DFT results

With r2SCAN, we obtain for BaCuSi2O6 (space group I4/m, No. 87) a unit cell volume (40 atoms) of 556.4 Å³. Calculations on ZnNbCu4 (space group F-43m, No. 216) with PET-OMat-S (machine-learned potential) yield a unit cell volume of 320.8 Å³ and a number of atoms in the cell of 24.